First-principles data

We ran HSE06+SOC on electron carriers in ordered Mg0.5Hg0.5Se0.5S0.5 (space group R3m, #160) and found that its Seebeck coefficient S at T = 900 K and doping concentration 1e+18 cm⁻³ is -379 μV/K, its Seebeck coefficient S at T = 900 K and doping concentration 1e+19 cm⁻³ is -194 μV/K and its Seebeck coefficient S at T = 900 K and doping concentration 1e+20 cm⁻³ is -68 μV/K.

When Ta2V4Ga3C3 (space group C2/c) is calculated with r²SCAN, the shortest V–C bond length is 2.03 angstrom, the shortest Ta–C bond length is 2.14 angstrom and the shortest V–Ga bond length is 2.69 angstrom.

We ran SevenNet-l3i5 (machine-learned potential) on NiAgIn4 (space group P4/mmm) and found that its lowest zone-center optical phonon frequency (negative if imaginary) is 52.81 cm-1.

When ZrNbB2 (space group C2, #5) is calculated with r²SCAN, the lattice parameter a is 3.413 angstrom, the b lattice parameter is 9.162 angstrom and the unit cell dimension c is 3.186 angstrom.

We ran r²SCAN on CuGa3 (space group Immm, #71) and found that its unscreened plasma energy of the conduction electrons is 7.44 eV, its minimum Drude plasma frequency over polarization directions is 6.74 eV, its energy of the lowest-lying plasmon is 14.27 eV, its negative of the ratio of the real to the imaginary part of the permittivity at 633 nm is 0.50, its αs (opaque sample) is 20 % and its T_vis of a 10 nm film is 10 %.

We ran HSE on Te at the Sb position in BaAgSb (space group P63/mmc, #194) and found that its (0/1+) thermodynamic transition level above the valence band edge is 0.51 eV and its (0/1+) thermodynamic transition level below the conduction band edge is 0.00 eV.

When FeNi4Ir (space group Cmmm, #65) is calculated with r²SCAN, the size of the spin moment per iron atom with spin-orbit interaction included is 3.17 μ_B, the size of the spin moment per nickel atom with spin-orbit interaction included is 0.81 μ_B, the size of the spin moment per iridium atom with spin-orbit interaction included is 0.66 μ_B and the net spin magnetic moment including spin–orbit interaction is 6.74 μB per formula unit.

We ran r2SCAN+rVV10 on K3AsSe4 (space group Pnma, #62) and found that its splitting of the top two valence bands is 0.00 eV.

We ran r2SCAN+rVV10 on C14H15N5S (space group P-1, #2) and found that its average C Bader charge is 0.22 e, its average H Bader charge is 0.05 e, its average N Bader charge is -0.82 e and its average S Bader charge is 0.23 e.

When C4H12CuN8 (space group P-1, #2) is calculated with r2SCAN+rVV10, the H 1s orbital occupancy per atom is 0.6 and the VBM-referenced center of mass of the occupied H 1s partial DOS is -5.93 eV.

We ran r²SCAN on MgHfGa (space group P63/mmc, #194) and found that its interband ε2 averaged over 800–2500 nm is 26.

When La3Ni2Ag2Si4 (space group Immm) is calculated with r²SCAN, the volume-normalized absorption cross section of a small nanosphere in water (400–700 nm) is 17 μm²/μm³ and the volume-normalized absorption cross section of a small nanosphere in water (700–1350 nm) is 8.7 μm²/μm³.

We ran r2SCAN+rVV10 shifted to the HSE06 gap on C12H8Br2CuN2O5 (space group P-1, #2) and found that its photon energy at which the direct absorption coefficient reaches 1 μm⁻¹ is 3.86 eV, its calculated blueshift of the absorption onset from the bandgap is 0.02 eV, its photon energy at which the direct absorption coefficient reaches 10 μm⁻¹ is 5.47 eV, its α at 589 nm (direct transitions only) is 0.00 per μm and its ideal solar cell efficiency η (thickness L = 0.5 μm, direct absorption) is 0.1 %.

When Sr2Cu4Ga3Sn (space group P-4m2, #115) is calculated with r²SCAN, the unscreened plasma frequency is 4.92 eV, the vF,rms is 6.56 ×10⁵ m/s, the ρλ is 14.3 ×10⁻¹⁶ Ω m², the min. plasma freq. is 2.22 eV, the maximum plasma frequency is 5.81 eV and the resistivity × MFP along the best axis is 10.3 ×10⁻¹⁶ Ω m².

We ran r²SCAN on SrZrSi3O9 (space group P-6c2, #188) (T = 600 K) and found that its κ_lat is 1.9 W m⁻¹ K⁻¹, its κL (isotopically pure) is 1.9 W m⁻¹ K⁻¹, its lattice thermal conductivity at a crystallite size of 100 nm is 1.7 W m⁻¹ K⁻¹, its lattice heat diffusivity is 0.73 mm²/s, its volumetric specific heat at constant volume is 2.63 MJ/(m³ K) and its anharmonic phonon linewidth as a percentage of phonon frequency (weighted by heat capacity) is 3.8.

When P on Cd's site in CdSiP2 (space group I-42d) (in the growth that favours it most) is calculated with r2SCAN with HSE06 band edges, the formation energy ΔEf with the Fermi level at the center of the bandgap is 2.13 eV.